Simulation summary

Li₂HfAsP (P3m1) by r²SCAN -> states at Fermi level with spin-orbit coupling 0.05 per eV per atom